At the DFT (r2SCAN) level, Nb2Co5GaB2 [P4/mbm] shows a magnetic moment of 0.4 μ_B/atom.
At the DFT (r2SCAN) level, Ca3AgGa3Si2 [P-62m] shows a minimum Ga–Si interatomic distance of 2.66 angstrom, a minimum Ag–Ga interatomic distance of 2.80 angstrom and a minimum Ca–Ag interatomic distance of 2.95 angstrom.